DFT results

formula; symmetry; functional; result
monoclinic ordered Hg0.5Zn0.5Se0.75Te0.25; Cm, No. 8; PBEsol; "unit-cell volume 429.0 Å³; number of atoms in the cell 16"
BaCaCdTe3; Cmcm; PBEsol; "unit-cell volume (Z = 4) 794.3 Å³; volume per atom 33.09 Å³"
tetragonal AgCu2I4; P-42m, No. 111; r²SCAN; "unit-cell volume 227.9 Å³; number of atoms in the cell 7"
cubic LiNbRhTl; F-43m, No. 216; LDA; unit-cell volume (16 atoms) 245.8 Å³